Calculated properties

1. ScSbCr2O6 in R3: PBEsol (remark: not the ground state) volume of the unit cell (hexagonal axes) 326.7 Å³, number of formula units Z 3